Calculated properties

Calculations on calcium palladium germanide (CaPd7Ge2) (I4/mmm) with r²SCAN yield a small-sphere absorption in water over the 400–700 nm range of 19 μm²/μm³ and a small-sphere absorption in water over the 700–1350 nm range of 5.5 μm²/μm³.
Calculations on 6R-calcium digermanide with r²SCAN yield a small-sphere absorption in water over the 400–700 nm range of 7.5 μm²/μm³ and a small-sphere absorption in water over the 700–1350 nm range of 1.6 μm²/μm³.
With r²SCAN, we obtain for La2NiSi (Amm2) a small-sphere absorption in water over the 400–700 nm range of 16 μm²/μm³ and a small-sphere absorption in water over the 700–1350 nm range of 5.0 μm²/μm³.
With r²SCAN, we obtain for the Y-Sc-Mg-Ga compound YSc2MgGa4 (R-3m) a small-sphere absorption in water over the 400–700 nm range of 14 μm²/μm³ and a small-sphere absorption in water over the 700–1350 nm range of 4.7 μm²/μm³.
Calculations on Ga2ZnIr2NiHf3 (Amm2) with r²SCAN yield a small-sphere absorption in water over the 400–700 nm range of 12 μm²/μm³ and a small-sphere absorption in water over the 700–1350 nm range of 4.3 μm²/μm³.
Calculations on ruthenium gallium germanide (Ru6Ga5Ge) (Cmmm) with r²SCAN yield a small-sphere absorption in water over the 400–700 nm range of 17 μm²/μm³ and a small-sphere absorption in water over the 700–1350 nm range of 11 μm²/μm³.
Calculations on LaRuPtGa2 (P4/nmm) with r²SCAN yield a small-sphere absorption in water over the 400–700 nm range of 19 μm²/μm³ and a small-sphere absorption in water over the 700–1350 nm range of 4.4 μm²/μm³.
Calculations on PrCoAl4 (Pmma) with r²SCAN yield a small-sphere absorption in water over the 400–700 nm range of 11 μm²/μm³ and a small-sphere absorption in water over the 700–1350 nm range of 3.1 μm²/μm³.